{"compound": "CaSnP₂Se₆", "space_group": "P2₁", "method": "hybrid DFT (HSE06)", "calculated E_gap [eV]": 2.40}
{"compound": "K2MgF4", "space_group": "I4/mmm", "method": "optB88-vdW", "ΔH_f [eV per atom]": -3.59}